DFT (PBEsol) predicts that BaMg₂SbBi (space group P3m1) has a unit cell volume of 162.3 Å³ and a number of atoms in the cell of 5.
WC predicts that CaPbZrTiO₆ (space group Pm) has a unit cell volume (10 atoms) of 133.6 Å³ and a volume per atom of 13.36 Å³.
DFT (r2SCAN) gives intermetallic Na₃AuIn₂ (space group Fd3̄m) a unit cell volume of 2467 Å³ and a number of formula units Z of 16.
DFT (PBEsol) predicts that ordered Ga₀.₅Al₀.₅Bi (space group P3m1) has a unit cell volume (4 atoms) of 127.5 Å³ and a volume per atom of 31.86 Å³.
DFT (PBEsol) gives Co₆BSnPb (space group F4̄3m) a unit cell volume (36 atoms) of 425.4 Å³.
OFR2 predicts that scandium yttrium oxide (ScYO₄) (space group Cm) has a unit cell volume (Z = 2) of 139.1 Å³.
r2SCAN+rVV10 gives cesium tantalum selenide (CsTaSe₃) (space group P6₃/mmc) a unit cell volume of 297.9 Å³ and a number of formula units Z of 2.
DFT (PBEsol) predicts that half-Heusler ZrNiSn (space group F-43m) has a unit cell volume of 223.6 Å³ and a number of formula units Z of 4.
PET-OMAD-S (machine-learned potential) gives intermetallic Ag₂Zn₂Sn (space group P4/mbm) a unit cell volume (Z = 2) of 175.0 Å³.
DFT (PBEsol) predicts that Mg3Nb6O11 (space group P-3m1) has a unit cell volume of 233.8 Å³ and a number of atoms in the cell of 20.
PET-MAD-S 1.6 (machine-learned potential) gives barium strontium sulfide (Ba₂SrS₃) (space group Immm) a unit cell volume of 375.2 Å³ and a number of formula units Z of 2.
DFT (PBEsol) predicts that BaCu2S4 (space group I41/a) (remark: doubtful: it relaxed to a cell whose proportions differ from the given one's by over 8%) has a unit cell volume of 627.7 Å³, a number of atoms in the cell of 28 and a volume per atom of 22.42 Å³.
DFT (PBEsol) gives AgGaTe2 (space group P1) a unit cell volume of 235.4 Å³, a number of atoms in the cell of 8 and a volume per atom of 29.42 Å³.
DFT (PBEsol) predicts that La₄Ga₂Si₃Ge₃ (space group C2) has a unit cell volume of 530.7 Å³ and a number of atoms in the cell of 24.
DFT-LDA gives silver bismuth telluride (AgBiTe) (space group C2/c) (remark: doubtful: it relaxed to a cell whose proportions differ from the given one's by over 8%) a unit cell volume of 641.1 Å³, a number of formula units Z of 8 and a volume per atom of 26.71 Å³.
DFT (r2SCAN) gives Cu₂MnSnSeS₃ (space group Cm) a unit cell volume (Z = 2) of 337.6 Å³ and a volume per atom of 21.10 Å³.
HSEsol gives intermetallic ZrV₃Ru₄ (space group P4/mmm) (remark: doubtful) a unit cell volume (8 atoms) of 112.8 Å³.
DFT (r2SCAN) gives CaZn7Fe2O10 (space group Cm) a unit cell volume of 494.8 Å³ and a number of formula units Z of 2.
DFT (PBEsol) predicts that InGa3AlSb5 (space group Cm) has a unit cell volume (20 atoms) of 595.9 Å³ and a volume per atom of 29.80 Å³.
rev-vdW-DF2 predicts that Mo3PtS7Te (space group Pm) has a unit cell volume of 237.4 Å³ and a number of atoms in the cell of 12.
DFT (PBEsol) predicts that Pt4NbW3 (space group I4/mmm) has a unit cell volume (Z = 2) of 244.0 Å³.
DFT-LDA predicts that strontium hafnium zirconium oxide (Sr₂HfZrO₆) (space group I4/m) has a unit cell volume (20 atoms) of 264.4 Å³.
DFT (r2SCAN) predicts that intermetallic Ti₂TaNi₂Al₅ (space group P4/mbm) has a unit cell volume (Z = 2) of 293.2 Å³ and a volume per atom of 14.66 Å³.
DFT (PBEsol) predicts that Co (space group Fm-3m) (remark: doubtful) has a unit cell volume (4 atoms) of 39.61 Å³.
DFT (r2SCAN) gives hcp Cd (space group P6₃/mmc) a unit cell volume (2 atoms) of 44.04 Å³.
vdW-DF2 gives olivine-type Cd2GeO4 (space group Pnma) a unit cell volume (28 atoms) of 422.0 Å³.
DFT (PBEsol) predicts that Pb₂BeSSe₂ (space group I4mm) has a unit cell volume of 283.2 Å³ and a number of formula units Z of 2.
r2SCAN+rVV10 gives Sc2MgGeO5 (space group P3m1) a unit cell volume of 108.2 Å³ and a number of formula units Z of 1.
DFT (r2SCAN) gives PbInCl3 (space group R3c) a unit cell volume (hexagonal axes) of 950.4 Å³ and a number of formula units Z of 6.
r2SCAN+rVV10 gives cadmium gallium antimonide (Cd₃GaSb₃) (space group P6̄m2) a unit cell volume (Z = 1) of 197.0 Å³ and a volume per atom of 28.15 Å³.
DFT (r2SCAN) gives intermetallic Ti₄CuAu₃ (space group Pmmn) a unit cell volume (Z = 2) of 259.2 Å³.
DFT (r2SCAN) predicts that AgGe₂P₃ (space group Cc) has a unit cell volume of 500.2 Å³, a number of formula units Z of 4 and a volume per atom of 20.84 Å³.